Simulation summary

We ran DFT-r2SCAN on Al<sub>3</sub>PtSc<sub>2</sub> in P6<sub>3</sub>/mmc, No. 194 and found that its average net Bader charge per Sc atom is 1.44 e, its average net Bader charge per Pt atom is -4.03 e and its average net Bader charge per Al atom is 0.39 e.
When Sn<sub>2</sub>Mg<sub>5</sub>Ge<sub>2</sub> in Cmce, No. 64 is calculated with DFT-r2SCAN, the average net Bader charge per Mg atom is 1.54 e, the average net Bader charge per Sn atom is -1.55 e and the average net Bader charge per Ge atom is -2.30 e.
We ran DFT-r2SCAN on CuNi<sub>2</sub>Sc<sub>4</sub> in R-3m, No. 166 and found that its average net Bader charge per Sc atom is 1.40 e, its average net Bader charge per Ni atom is -2.14 e and its average net Bader charge per Cu atom is -1.31 e.
When Pd<sub>5</sub>CaSi<sub>3</sub> in Pnma, No. 62 is calculated with DFT-r2SCAN, the average net Bader charge per Ca atom is 1.42 e, the average net Bader charge per Pd atom is -0.58 e and the average net Bader charge per Si atom is 0.50 e.
When (NH4)4(CO3)(HCO3)2·H2O in Fmm2 is calculated with r2SCAN+rVV10, the average net Bader charge per C atom is 2.36 e, the average net Bader charge per H atom is 0.53 e, the average net Bader charge per O atom is -1.29 e and the average net Bader charge per N atom is -1.21 e.
We ran DFT-r2SCAN on Dy2O2Te in I4/mmm and found that its average net Bader charge per Dy atom is 2.08 e, its average net Bader charge per O atom is -1.40 e and its average net Bader charge per Te atom is -1.35 e.
When Na2GeS3 in P21/c is calculated with DFT-r2SCAN, the average net Bader charge per Na atom is 0.87 e, the average net Bader charge per Ge atom is 1.42 e and the average net Bader charge per S atom is -1.05 e.
We ran DFT-r2SCAN on Zr2ZnSi in Amm2 and found that its average net Bader charge per Zr atom is 1.38 e, its average net Bader charge per Zn atom is -1.18 e and its average net Bader charge per Si atom is -1.57 e.
When Er<sub>2</sub>SiO<sub>4</sub>S in Cmce, No. 64 is calculated with DFT-r2SCAN, the average net Bader charge per Er atom is 2.18 e, the average net Bader charge per Si atom is 3.31 e, the average net Bader charge per O atom is -1.59 e and the average net Bader charge per S atom is -1.29 e.
We ran r2SCAN+rVV10 on C<sub>23</sub>H<sub>14</sub>O in P-1, No. 2 and found that its average net Bader charge per C atom is 0.02 e, its average net Bader charge per H atom is 0.06 e and its average net Bader charge per O atom is -1.18 e.
When Ga<sub>2</sub>Ba<sub>5</sub>As in I4/mcm, No. 140 is calculated with DFT-r2SCAN, the average net Bader charge per Ba atom is 1.01 e, the average net Bader charge per Ga atom is -1.49 e and the average net Bader charge per As atom is -1.98 e.
When Rb3Ce3HfS8 in R-3m is calculated with r2SCAN+rVV10, the average net Bader charge per Rb atom is 0.81 e, the average net Bader charge per Ce atom is 1.88 e, the average net Bader charge per Hf atom is 2.28 e and the average net Bader charge per S atom is -1.30 e.
When Ca<sub>6</sub>N<sub>3</sub>I<sub>2</sub>Cl in P-3m1, No. 164 is calculated with DFT-r2SCAN, the average net Bader charge per Ca atom is 1.44 e, the average net Bader charge per N atom is -2.04 e, the average net Bader charge per I atom is -0.82 e and the average net Bader charge per Cl atom is -0.88 e.
We ran DFT-r2SCAN on Ag<sub>3</sub>Ca<sub>5</sub> in I4/mcm, No. 140 and found that its average net Bader charge per Ca atom is 1.25 e and its average net Bader charge per Ag atom is -2.05 e.
We ran DFT-r2SCAN on In<sub>2</sub>LaSr in P2<sub>1</sub>/m, No. 11 and found that its average net Bader charge per Sr atom is 1.34 e, its average net Bader charge per La atom is 1.33 e and its average net Bader charge per In atom is -1.33 e.
When C11H12Cl2N2S2 in Fdd2 is calculated with r2SCAN+rVV10, the average net Bader charge per C atom is 0.13 e, the average net Bader charge per H atom is 0.20 e, the average net Bader charge per N atom is -1.38 e, the average net Bader charge per S atom is 0.24 e and the average net Bader charge per Cl atom is -0.78 e.
When YTlNa<sub>2</sub>I<sub>6</sub> in R3, No. 146 is calculated with r2SCAN+rVV10, the average net Bader charge per Na atom is 0.87 e, the average net Bader charge per Tl atom is 0.61 e, the average net Bader charge per Y atom is 1.99 e and the average net Bader charge per I atom is -0.72 e.
When monoclinic erbium pentaphosphate is calculated with DFT-r2SCAN, the average net Bader charge per Er atom is 2.40 e, the average net Bader charge per P atom is 3.88 e and the average net Bader charge per O atom is -1.56 e.
We ran r2SCAN+rVV10 on C<sub>30</sub>H<sub>24</sub>N<sub>6</sub> in P-1, No. 2 and found that its average net Bader charge per C atom is 0.20 e, its average net Bader charge per H atom is 0.06 e and its average net Bader charge per N atom is -1.26 e.
When BiLi<sub>3</sub>O<sub>3</sub> in P-1, No. 2 is calculated with DFT-r2SCAN, the average net Bader charge per Li atom is 0.89 e, the average net Bader charge per Bi atom is 1.63 e and the average net Bader charge per O atom is -1.43 e.
When NiLa<sub>4</sub>O<sub>8</sub> in Cmmm, No. 65 is calculated with r2SCAN+U, the average net Bader charge per La atom is 2.11 e, the average net Bader charge per Ni atom is 1.44 e and the average net Bader charge per O atom is -1.24 e.
When PtRu<sub>3</sub> in P-6m2, No. 187 is calculated with DFT-r2SCAN, the average net Bader charge per Ru atom is 0.09 e and the average net Bader charge per Pt atom is -0.28 e.
We ran DFT-r2SCAN on AgRhMg<sub>2</sub> in Fm-3m, No. 225 and found that its average net Bader charge per Mg atom is 1.58 e, its average net Bader charge per Rh atom is -1.93 e and its average net Bader charge per Ag atom is -1.22 e.
We ran DFT-r2SCAN on U<sub>2</sub>PdS<sub>4</sub> in Fdd2, No. 43 and found that its average net Bader charge per Pd atom is -0.04 e, its average net Bader charge per U atom is 2.09 e and its average net Bader charge per S atom is -1.04 e.